DFT results

Ag₆Au₅Ga [Immm, #71] / DFT-r2SCAN / Ga 4p electron count per atom (filled states) 2.5 / centre of gravity of the occupied Ga 4p states with respect to the Fermi energy -3.77 eV
MgGa₂Te₄ [I422, #97] / r2SCAN+rVV10 / convex hull distance ΔE_hull 172 meV atom⁻¹ / cohesive energy per atom 2.96 eV/atom / ρ_calc 5.45 g cm⁻³ / ΔH_f (incl. SOC) -0.394 eV/atom
body-centered cubic Na(111) on a hexagonal MoC(112̄0) substrate, coincidence cell 3 / r2SCAN+rVV10 / ideal work of separation 1.60 J/m^2 / minimum interfacial distance 2.64 Å / work function of Na minus that of MoC -1.71 eV
Al₂GeO₄F₂ [Pnma, #62], point defect V_{F} / r2SCAN with HSE06 band edges (remark: further charges may be stable) / FWHM at room temperature of the luminescence from hole capture by a centre of charge 0 0.91 eV
La₂Mg₃ [P4/mmm, #123] / DFT-r2SCAN / ω_p 2.69 eV / Fermi-surface rms average of v_F 3.48 ×10⁵ m/s / electrical resistivity times electron MFP 26.5 ×10⁻¹⁶ Ω m² / lowest plasma frequency ω_p 2.23 eV / ħω_p (max) 2.89 eV / best-axis ρλ 23.7 ×10⁻¹⁶ Ω m²
TiFe14Al [Cmmm] / DFT-r2SCAN / local magnetic moment on Ti -1.03 μ_B / local magnetic moment on Al -0.13 μ_B
ordered Ba₀.₅Sr₀.₅CeO₃ [P2₁/m, #11] / DFT-r2SCAN / Ba 5p electron count per atom (filled states) 5.9 / VBM-referenced center of mass of the occupied Ba 5p partial DOS -10.47 eV / Ce 5d electron count per atom (filled states) 1.5 / VBM-referenced center of mass of the occupied Ce 5d partial DOS -2.15 eV / Ce 4f electron count per atom (filled states) 0.9 / VBM-referenced center of mass of the occupied Ce 4f partial DOS -0.86 eV
MnCo₅Ga₄ [P4/mmm, #123] / DFT-r2SCAN / formation enthalpy -0.2 eV/atom
Cs₂LiYAt₆ [Fm3̄m, #225] / r2SCAN+rVV10 / NN Li–At separation 3.01 Å / NN Y–At separation 3.09 Å / NN Cs–At separation 4.31 Å
K₂Y₂NpSe₆ [C2/m, #12] / r2SCAN+rVV10 / NN Np–Se separation 2.83 Å / NN Y–Se separation 2.87 Å / NN K–Se separation 3.29 Å
Th₃Sb₄ [I4̄3d, #220], holes / r2SCAN+SOC (remark: The undoped crystal's own electrons and holes change the coefficient by 10 μV/K or more up to 10¹⁹ per cm³ at 300 K, up to 10²⁰ at 600 K and up to 10²⁰ at 900 K, and the second set's often at heavier doping and lower temperature too. Those values hang on the gap, and on giving electrons and holes the same relaxation time. r2SCAN usually makes a gap too narrow. HSE06 gives these bands a gap of 0.07 eV) / (PF/τ)_max (300 K) 16 ×10¹⁰ W/(m K² s) / (PF/τ)_max (600 K) 35 ×10¹⁰ W/(m K² s) / (PF/τ)_max (900 K) 46 ×10¹⁰ W/(m K² s)
FrLiTe [P4/nmm, #129] / r2SCAN+rVV10 shifted to the HSE06 gap / static refractive index n(0) 2.21 / electronic contribution to the dielectric constant 4.87 / RI at 589 nm 2.37 / Δn (long-wavelength limit) 0.024 / birefringence Δn at 589 nm 0.040 / direct optical absorption onset E_onset at 1 μm⁻¹ 2.79 eV
K₂Si₄O₉ [P1̄, #2] / DFT-r2SCAN / electron effective mass m_n* (density of states) 0.54 mₑ / effective density of states for electrons at room temperature 9.9e+18 cm^-3 / E_CB2 − E_CB1 1.05 eV / m_h* 18 mₑ / effective hole mass for density of states calculations 16 mₑ / hole effective density of states (Nv) at room temperature 1.6e+21 cm^-3
PrZn₃P₃ [P6₃/mmc, #194], point defect Au_{Zn} (3-fold site), 1 in 18 / SevenNet-0 (machine-learned potential) / energy of substitution 0.6 eV
Y₄COS₂ [P2/m, #10] / DFT-r2SCAN / R at λ = 450 nm 22 % / R at λ = 550 nm 17 % / R at λ = 633 nm 26 % / R at λ = 650 nm 32 %
SbO(AsO4) [P212121], interstitial As, in the growth that favours it most / r2SCAN with HSE06 band edges (remark: further charges may be stable) / defect formation enthalpy with the Fermi energy at midgap 1.61 eV
V₁₄WAl [Cmmm, #65] / DFT-r2SCAN / logarithmic derivative of the magnetic moment with respect to volume 9.81 / bulk modulus 147 GPa
RhPdPt6 [P4/mmm] / DFT-r2SCAN / logarithmic derivative of the magnetic moment with respect to volume 3.17 / bulk modulus 250 GPa
CeRh [Cmcm, #63] / DFT-r2SCAN / Ce 5d contribution to N(E_F) in states per eV per Ce atom 0.55 / Ce 4f contribution to N(E_F) in states per eV per Ce atom 2.14 / Rh 4d contribution to N(E_F) in states per eV per Rh atom 0.12
NaI3O8 [P-4] / DFT-r2SCAN / formation enthalpy -0.5 eV/atom
Cu5AlO4 [P-1] / DFT-r2SCAN / formation enthalpy -1.2 eV/atom
Fe₃Co₄ [R3̄m, #166] / DFT-r2SCAN / Fe 3d contribution to N(E_F) in states per eV per Fe atom 0.36 / Co 3d contribution to N(E_F) in states per eV per Co atom 0.70
Ni₃PtSi₄ [P2₁/m, #11], (100) facet, top layer 2 Si, then 4 Ni / DFT-r2SCAN / E_vac − E_F 4.9 eV
Bi₄ZnO₉ [P2/c, #13] / DFT-r2SCAN / Bi 6s electron count per atom (filled states) 1.4 / VBM-referenced center of mass of the occupied Bi 6s partial DOS -8.55 eV / Bi 6p electron count per atom (filled states) 1.2 / VBM-referenced center of mass of the occupied Bi 6p partial DOS -3.82 eV / Zn 3d electron count per atom (filled states) 9.9 / VBM-referenced center of mass of the occupied Zn 3d partial DOS -4.40 eV
SrIrPtGa₂ [P4/nmm, #129] / DFT-r2SCAN / Ga 4p electron count per atom (filled states) 2.2 / centre of gravity of the occupied Ga 4p states with respect to the Fermi energy -3.30 eV
SbP3O9 [Cc] / DFT-r2SCAN / Sb 5s electron count per atom (filled states) 1.7 / VBM-referenced center of mass of the occupied Sb 5s partial DOS -5.16 eV / Sb 5p electron count per atom (filled states) 1.3 / VBM-referenced center of mass of the occupied Sb 5p partial DOS -4.99 eV / P 3p electron count per atom (filled states) 1.1 / VBM-referenced center of mass of the occupied P 3p partial DOS -6.21 eV
LaCoC₂ [Cc, #9] / MACE-MPA-0 (machine-learned potential) / formation enthalpy -0.4 eV/atom
CuAl [P4/mmm] / DFT-r2SCAN / interband contribution to ε_2 at 3 eV 12 / interband contribution to ε_2 at 5 eV 5.2
Fe₂InB₂ [Cmmm, #65], on the lattice of Fe2AlB2 / DFT-HSE06 / magnetic moment 0.7 μB/atom
enargite-type Cu₃PSe₄, point defect C_{Se} (site 2 of 3), 1 in 16 / DFT-PBEsol / energy of substitution 2.4 eV
stage-1 RbC₈ / DFT-r2SCAN / elastic stiffness constant C44 4.9 GPa / elastic stiffness constant C55 4.1 GPa / elastic stiffness constant C66 271 GPa
Cs₂NbI₄Br₂ [I4/mmm, #139] / r2SCAN+rVV10 / magnetic moment 0.0 μB/atom